* tetragonal Hf-Co-Ni compound Hf2CoNi9 (P4/mmm): r2SCAN formation energy -0.28 eV/atom
* monoclinic EuGa3(BO3)4 (C2): r2SCAN depth of the other spin channel's band edge below the valence band maximum 0.13 eV, opposite-spin CBM relative to the overall CBM 3.95 eV
* tetragonal Y-Mg-Zn compound YMg3Zn4 (P4/mmm): r2SCAN hyperbolic bandwidth 0.00 eV, mean interband ε″ (800–2500 nm) 46
* rhombohedral BeHg6Te7 (beryllium mercury telluride) (R3): r2SCAN calculated energy gap between occupied and unoccupied states 0.054 eV